According to r2SCAN+rVV10, BaEuPBr (R3m) has a partial DOS of Ba 5d states at EF per eV and Ba atom of 0.028, a partial DOS of Eu 5d states at EF per eV and Eu atom of 0.023, a partial DOS of Eu 4f states at EF per eV and Eu atom of 1.50, a partial DOS of P 3p states at EF per eV and P atom of 0.021 and a partial DOS of Br 4p states at EF per eV and Br atom of 0.005.
At the r²SCAN level, Ir₅CoCr₂ (No. 38) shows a partial DOS of Cr 3d states at EF per eV and Cr atom of 0.88, a partial DOS of Co 3d states at EF per eV and Co atom of 0.98 and a partial DOS of Ir 5d states at EF per eV and Ir atom of 0.56.
According to r²SCAN, AlNi₂Zr₂ (No. 127) has a partial DOS of Zr 4d states at EF per eV and Zr atom of 0.71, a partial DOS of Ni 3d states at EF per eV and Ni atom of 0.33 and a partial DOS of Al 3p states at EF per eV and Al atom of 0.43.
According to r²SCAN, CuP2S6 (C2/c) has a partial DOS of Cu 3d states at EF per eV and Cu atom of 0.89, a partial DOS of P 3p states at EF per eV and P atom of 0.025 and a partial DOS of S 3p states at EF per eV and S atom of 0.51.
According to r²SCAN, Ga₂NiSr (No. 63) has a partial DOS of Sr 4d states at EF per eV and Sr atom of 0.43, a partial DOS of Ni 3d states at EF per eV and Ni atom of 0.46, a partial DOS of Ga 4s states at EF per eV and Ga atom of 0.046 and a partial DOS of Ga 4p states at EF per eV and Ga atom of 0.41.
According to r²SCAN, AlInLa (No. 62) has a partial DOS of La 5d states at EF per eV and La atom of 0.78, a partial DOS of La 4f states at EF per eV and La atom of 0.064, a partial DOS of In 5s states at EF per eV and In atom of 0.034, a partial DOS of In 5p states at EF per eV and In atom of 0.21 and a partial DOS of Al 3p states at EF per eV and Al atom of 0.20.
According to r²SCAN, Ga₃InPt₄Sr₂ (No. 115) has a partial DOS of Sr 4d states at EF per eV and Sr atom of 0.33, a partial DOS of Pt 5d states at EF per eV and Pt atom of 0.32, a partial DOS of In 5s states at EF per eV and In atom of 0.063, a partial DOS of In 5p states at EF per eV and In atom of 0.49, a partial DOS of Ga 4s states at EF per eV and Ga atom of 0.085 and a partial DOS of Ga 4p states at EF per eV and Ga atom of 0.40.
At the r2SCAN+rVV10 level, CuPtBa₄ (No. 10) shows a partial DOS of Ba 5d states at EF per eV and Ba atom of 0.81, a partial DOS of Pt 5d states at EF per eV and Pt atom of 0.046 and a partial DOS of Cu 3d states at EF per eV and Cu atom of 0.022.
At the r²SCAN level, La11Ni4Ag9 (Cmmm) shows a partial DOS of La 5d states at EF per eV and La atom of 1.17, a partial DOS of La 4f states at EF per eV and La atom of 0.12, a partial DOS of Ni 3d states at EF per eV and Ni atom of 0.30 and a partial DOS of Ag 4d states at EF per eV and Ag atom of 0.063.
At the r²SCAN level, Al₇Ag₂Zr₃ (No. 166) shows a partial DOS of Zr 4d states at EF per eV and Zr atom of 0.82, a partial DOS of Ag 4d states at EF per eV and Ag atom of 0.056 and a partial DOS of Al 3p states at EF per eV and Al atom of 0.095.
According to r²SCAN, Sc2Mg3Ag4 (P-3m1) has a partial DOS of Sc 3d states at EF per eV and Sc atom of 1.42 and a partial DOS of Ag 4d states at EF per eV and Ag atom of 0.058.
At the r²SCAN level, Y2MnAl3 (R-3m) shows a partial DOS of Y 4d states at EF per eV and Y atom of 0.77, a partial DOS of Mn 3d states at EF per eV and Mn atom of 0.44 and a partial DOS of Al 3p states at EF per eV and Al atom of 0.23.
At the r2SCAN+U level, m = 8 monophosphate tungsten bronze W₄O₁₄P shows a partial DOS of W 5d states at EF per eV and W atom of 0.26, a partial DOS of P 3p states at EF per eV and P atom of 0.002 and a partial DOS of O 2p states at EF per eV and O atom of 0.012.
At the r²SCAN level, Sc10Ga3Te3 (P-62m) shows a partial DOS of Sc 3d states at EF per eV and Sc atom of 0.80, a partial DOS of Ga 4s states at EF per eV and Ga atom of 0.004, a partial DOS of Ga 4p states at EF per eV and Ga atom of 0.11, a partial DOS of Te 5s states at EF per eV and Te atom of 0.005 and a partial DOS of Te 5p states at EF per eV and Te atom of 0.036.
According to r2SCAN+rVV10, Sr19In8N7 (Fm-3m) has a partial DOS of Sr 4d states at EF per eV and Sr atom of 0.20, a partial DOS of In 5s states at EF per eV and In atom of 0.001, a partial DOS of In 5p states at EF per eV and In atom of 0.23 and a partial DOS of N 2p states at EF per eV and N atom of 0.029.
At the r2SCAN+U level, Mn₂Cm₂O₇ (No. 227) shows a partial DOS of Mn 3d states at EF per eV and Mn atom of 0.020, a Cm 6d PDOS at EF (states/eV/Cm atom) of 0.003, a Cm 5f PDOS at EF (states/eV/Cm atom) of 0.042 and a partial DOS of O 2p states at EF per eV and O atom of 0.010.
According to r²SCAN, Ga₂RuY₂ (No. 12) has a partial DOS of Y 4d states at EF per eV and Y atom of 0.69, a partial DOS of Ru 4d states at EF per eV and Ru atom of 0.66, a partial DOS of Ga 4s states at EF per eV and Ga atom of 0.028 and a partial DOS of Ga 4p states at EF per eV and Ga atom of 0.48.
At the r²SCAN level, In₄Rh₅Mg (No. 123) shows a partial DOS of Rh 4d states at EF per eV and Rh atom of 0.31, a partial DOS of In 5s states at EF per eV and In atom of 0.011 and a partial DOS of In 5p states at EF per eV and In atom of 0.14.
According to r²SCAN, Ga₂AgCa₂ (No. 127) has a partial DOS of Ca 3d states at EF per eV and Ca atom of 0.32, a partial DOS of Ag 4d states at EF per eV and Ag atom of 0.038, a partial DOS of Ga 4s states at EF per eV and Ga atom of 0.029 and a partial DOS of Ga 4p states at EF per eV and Ga atom of 0.61.
According to r²SCAN, Zn₃Cu₂Mg₄ (No. 12) has a partial DOS of Cu 3d states at EF per eV and Cu atom of 0.044 and a partial DOS of Zn 3d states at EF per eV and Zn atom of 0.004.
At the r²SCAN level, V6NiSb (Pm-3) shows a partial DOS of V 3d states at EF per eV and V atom of 0.88, a partial DOS of Ni 3d states at EF per eV and Ni atom of 0.42, a partial DOS of Sb 5s states at EF per eV and Sb atom of 0.018 and a partial DOS of Sb 5p states at EF per eV and Sb atom of 0.14.
According to r²SCAN, HfMn3Rh4 (Im-3m) has a partial DOS of Hf 5d states at EF per eV and Hf atom of 0.26, a partial DOS of Mn 3d states at EF per eV and Mn atom of 0.38 and a partial DOS of Rh 4d states at EF per eV and Rh atom of 0.44.
At the r2SCAN+rVV10 level, Ag₂Ba₃P₄ (No. 12) shows a partial DOS of Ba 5d states at EF per eV and Ba atom of 0.71, a partial DOS of Ag 4d states at EF per eV and Ag atom of 0.031 and a partial DOS of P 3p states at EF per eV and P atom of 0.13.
According to r²SCAN, Cd₅Rh₂ (No. 55) has a partial DOS of Rh 4d states at EF per eV and Rh atom of 0.61 and a partial DOS of Cd 4d states at EF per eV and Cd atom of 0.007.